Compound & Space group & Functional & Result \\
\hline
KCd2GaSe4 & I-4 & PET-OMat-S (machine-learned potential) & energy of formation -0.7 eV per atom \\
VWCN & R-3m & SevenNet-l3i5 (machine-learned potential) & lowest optical phonon at the zone centre (negative if imaginary) -217.4 cm⁻¹ \\
P4/nmm LaOCl(001) on P63/mmc MoSe2(0001), fit 2 & - & r2SCAN+rVV10 with HSE06 band edges & valence offset (film less substrate) -2.57 eV; conduction offset (film less substrate) 1.63 eV \\
CrNi2Cu & P4/mmm & DFT-r2SCAN & states at the Fermi level per eV per atom of its element (Cr 3d) 0.44; states at the Fermi level per eV per atom of its element (Ni 3d) 0.70; states at the Fermi level per eV per atom of its element (Cu 3d) 0.17 \\